Simulation summary

K2Co2F7 (Ama2) was studied in r2SCAN+U, where its calculated band gap equals 0.9 eV.

Within r²SCAN, Ge(PO4)F (No. 62) is found to have a mean electron effective mass of 0.51 m_e.